Calculated properties

compound	symmetry	case	method	remark	result
MgZrAu₄	C2/m, #12	-	r²SCAN	-	Zr 4d partial density of states at the Fermi level per eV per Zr atom 0.81; Au 5d partial density of states at the Fermi level per eV per Au atom 0.049
Sr₈Pt₂Au	C2/m, #12	-	r²SCAN	-	electronic density of states N(EF) with SO coupling 0.64 per eV per atom
CdGe₂As₂	R3̄m, #166	-	r2SCAN+rVV10	-	electronic DOS in a window of about ±0.2 eV centered on the Fermi energy 0.235 states/eV per atom
TlGd(PO₄)₂	I4̄m2, #119	-	r²SCAN	-	in-plane electron effective mass m*ab 0.48 m_e; electron effective mass along [001] 0.80 m_e
Zr₈RhPd₃	P4/mmm, #123	Cd dopant on a Pd site (site 2 of 2), 1 out of 12	r²SCAN	-	unit-cell parameter a 3.312 Å; lattice parameter c 21.89 Å; avg. dopant–NN distance (8 neighbors) 2.994 Å; volume change per atom 0.837 %
K3AgF7	Cm	-	r²SCAN	-	distance between the nearest silver and fluorine atoms 1.92 Å; distance between the nearest potassium and fluorine atoms 2.58 Å
CrRu₃Ga₂	P4/mmm, #123	-	r²SCAN	-	bulk elastic modulus 228 GPa
zinc-blende InP	F-43m	Ni on In's site	r2SCAN+rVV10 with HSE06 band edges	-	zero-phonon line (ZPL) for electron capture at q = 0 0.86 eV; E_rel (e⁻ capture at q = 0) 0.20 eV; average phonon energy ⟨ħω⟩ for electron trapping at a defect of charge 0 26 meV; lower-bound Huang-Rhys factor for capture of an electron by the defect with charge 0 7.7; classical NMP barrier (e⁻ capture, initial charge state 0) 0.54 eV; emission peak energy for radiative electron capture in charge state 0 0.66 eV
KHgICl2	P21/m	-	r2SCAN+rVV10	-	electric field gradient (EFG) Vzz at potassium nuclei 1.14 ×10²¹ V/m²; electric field gradient asymmetry η at the potassium nucleus 0.58; size of the K NMR quadrupolar coupling CQ 1.67 MHz; position of the highest-frequency peak in the potassium NQR spectrum 0.879 MHz; electric field gradient (EFG) Vzz at iodine nuclei 69.5 ×10²¹ V/m²; electric field gradient asymmetry η at the iodine nucleus 0.02
β-ZrNBr	-	-	HSE	-	calculated minimum direct band gap 3.04 eV
Sn₂O₃	R3̄, #148	-	r2SCAN+rVV10	-	average electron effective mass 1.00 m_e
AgAuHg	P3m1, #156	-	r2SCAN+rVV10	-	bulk elastic modulus 105 GPa
amorphous (HfO₂)₀.₅₄₃(Al₂O₃)₀.₂₀₅(Nb₂O₅)₀.₁₁₉(PbO)₀.₁₃₂	-	-	r²SCAN	a learned potential made the glass	static relative permittivity 17.053
NaGd(NH₂)₄	C2/c, #15	-	r²SCAN	-	Weiss temperature θW -4.7 K
Cs₃NaU₂Te₆	C2/m, #12	-	r2SCAN+rVV10	-	mean atoms-in-molecules (AIM) charge on Cs 0.76 e; mean atoms-in-molecules (AIM) charge on Na 0.86 e; mean atoms-in-molecules (AIM) charge on U 1.79 e; mean atoms-in-molecules (AIM) charge on Te -1.12 e
Sr3GeO	Pnma	at 6 GPa	MN12-SX	-	calculated energy gap 0.62 eV
C₁₃H₁₁ClN₂O₇	P1̄, #2	-	r2SCAN+rVV10	-	V/N 10.1 Å³ per atom
La2Ir3Si5	Ibam	-	r²SCAN	-	volume-specific absorption cross-section σ_abs/V of a small sphere in H₂O (400–700 nm) 13 μm²/μm³; volume-specific absorption cross-section σ_abs/V of a small sphere in H₂O (700–1350 nm) 7.0 μm²/μm³
Ta₃CoAl₂C	Fd3̄m, #227	-	r²SCAN	-	N(EF) 0.38 per eV per atom
Ba2CaF6	Immm	-	r²SCAN	-	calculated energy gap 7.29 eV
Gd₂Si₀.₁₂₅Ge₀.₈₇₅O₅	P2₁/c, #14	random-alloy phase	r²SCAN	-	V/N 13.6 Å³ per atom
Zn₇Fe₂₂O₄₀	P1, #1	-	r2SCAN+U	-	maximum atomic magnetic moment μ_max 4.01 Bohr magnetons; magnetization 1.24 T; energy advantage of parallel spin alignment over the best alternative arrangement -93.6 meV per magnetic atom
BeAlSiO3N	P63/m	-	r²SCAN	-	formation energy per atom -2.64 eV/atom
NaCaYF₆	P3, #143	-	PET-MAD-S 1.6 (machine-learned potential)	-	lowest zone-center optical phonon frequency (negative if imaginary) 84.23 cm-1
Y₂Zr₄Ga₃N₃	C2/c, #15	-	r²SCAN	-	plasma frequency 2.99 eV; RMS Fermi velocity 4.07 ×10⁵ m/s; λ × ρ0 23.8 ×10⁻¹⁶ Ω m²; lowest plasma frequency ωp 1.57 eV; maximum Drude plasma frequency 3.65 eV; ρλ product along the best axis 16.6 ×10⁻¹⁶ Ω m²
CaLaRhCu	Amm2, #38	-	r²SCAN	-	real part of the dielectric function at 633 nm -0.13; imaginary part of the dielectric constant at a wavelength of 633 nm 17
Ba₂ZrSnO₆	Fm3̄m, #225	-	WC	-	V/N 14.5 Å³ per atom
MnNbVSe₄	Cm, #8	-	r²SCAN	-	stiffness coefficient c11 114 GPa; stiffness coefficient c12 33.6 GPa; stiffness coefficient c13 35.6 GPa; stiffness coefficient c22 110 GPa; stiffness coefficient c23 35.6 GPa; stiffness coefficient c33 112 GPa
Ag₂ZnSiTe₄	I4̄2m, #121	negative charge carriers (e⁻)	HSE06 with spin–orbit coupling	-	thermoelectric power at 600 K and a carrier density of 1e+18 cm⁻³ -415 uV/K; thermoelectric power at 600 K and a carrier density of 1e+19 cm⁻³ -245 uV/K; thermoelectric power at 600 K and a carrier density of 1e+20 cm⁻³ -121 uV/K
wurtzite ZnO	-	Si dopant on a Zn site complexed with a Sn dopant on a Zn site	r²SCAN	Si_Zn–Sn_Zn(+4) may not be converged	lowest energy found at a separation of 4.56 Å relative to the nearest-neighbor pair (charge state +4) -0.30 eV
amorphous Si42N39H19 at 2.081 g/cm³	-	-	r2SCAN with HSE06's shift	a learned potential made the glass; this method failed a lab check: refractive index	n (λ = 633 nm) 2.103
V6GaSi	Amm2	-	r²SCAN	-	V 3d partial density of states at the Fermi level per eV per V atom 0.58; Ga 4s partial density of states at the Fermi level per eV per Ga atom 0.009; Ga 4p partial density of states at the Fermi level per eV per Ga atom 0.13; Si 3p partial density of states at the Fermi level per eV per Si atom 0.081